Simulation summary

Within PET-OMAD-S (machine-learned potential), InAl2BSb4 (P3m1) is found to have a volume of the unit cell (Z = 1) of 219.2 Å³. La2YAu3O6 (C2/m) was studied in GGA-PBEsol, where its conventional cell volume (24 atoms) equals 431.4 Å³ and its volume per atom equals 17.97 Å³. Within GGA-PBEsol, In2CS (P-4m2) is found to have a cell volume (4 atoms) of 81.76 Å³ and a volume per atom of 20.44 Å³. Zr2CSn MAX phase (P63/mmc) was studied in GGA-PBE, where its cell volume (8 atoms) equals 145.3 Å³. Within DFT-LDA, LaZn4Pd (F-43m) is found to have a unit cell volume of 393.9 Å³ and a number of formula units Z of 4. B2 MgAg (Pm-3m) was studied in SevenNet-l3i5 (machine-learned potential), where its unit cell volume (Z = 1) equals 37.12 Å³ and its volume per atom equals 18.56 Å³. Within SG4, YTaN2 (R-3m) is found to have a cell volume V (hexagonal axes, Z = 3) of 142.7 Å³. Cs2AgScCl6 (Fm-3m) was studied in SevenNet-0 (machine-learned potential), where its volume of the conventional unit cell (Z = 4) equals 1194 Å³ and its volume per atom equals 29.86 Å³. MoP2O7 (P21) was studied in r2SCAN+U, where its conventional cell volume (Z = 2) equals 276.0 Å³. RuS2 (Pnnm) was studied in PET-OMAD-S (machine-learned potential), where its volume of the conventional unit cell (6 atoms) equals 89.72 Å³ and its volume per atom equals 14.95 Å³. Ca2MgAsSb (Cmc21) was studied in optPBE-vdW, where its volume of the unit cell equals 566.0 Å³, its number of formula units Z equals 4 and its volume per atom equals 28.30 Å³. Within GGA-PBE, Mg2ZrGeO6 (R3) is found to have a volume of the unit cell (hexagonal axes) of 326.8 Å³, a number of formula units Z of 3 and a volume per atom of 10.89 Å³. Within MACE-MPA-0+D3(BJ) (machine-learned potential), wolframite-type MgWO4 is found to have a unit-cell volume of 135.2 Å³, a number of formula units Z of 2 and a volume per atom of 11.27 Å³. Ga4PAs3 (P3m1) was studied in PET-MAD-S 1.6 (machine-learned potential), where its cell volume V equals 177.3 Å³ and its number of atoms in the cell equals 8. Within r²SCAN, CdSnAsP (Cc) is found to have a unit-cell volume of 430.2 Å³ and a number of atoms in the cell of 16. Within r²SCAN, Mn3Al10 (P63/mmc) is found to have a unit cell volume (26 atoms) of 384.8 Å³. Within GGA-PBEsol, LaHg2 (P6/mmm) is found to have a unit-cell volume of 75.73 Å³ and a number of atoms in the cell of 3. Within r2SCAN+rVV10, BiSiSe3 (R-3) is found to have a volume of the conventional unit cell (hexagonal axes) of 821.4 Å³ and a number of atoms in the cell of 30. Within HSEsol, CsRbSr2Cl6 (Cmmm) is found to have a cell volume of 674.8 Å³, a number of formula units Z of 2 and a volume per atom of 33.74 Å³. Within MACE-MPA-0 (machine-learned potential), SrNi3ZnAl (P2/m) is found to have a unit cell volume (Z = 1) of 96.70 Å³. Within GGA-PBEsol, CsLiZnS2 (I-4m2) is found to have a unit cell volume (Z = 2) of 221.0 Å³. Within r²SCAN, MgCdP8 (P-1) is found to have a conventional cell volume of 202.0 Å³, a number of formula units Z of 1 and a volume per atom of 20.20 Å³. Within Stillinger-Weber (force field), Cd4SSeTe2 (P3m1) is found to have a cell volume of 239.4 Å³ and a number of formula units Z of 1. Within PET-OMat-S (machine-learned potential), SnGeTe2 (Cm) is found to have a volume of the unit cell (8 atoms) of 246.7 Å³ and a volume per atom of 30.84 Å³.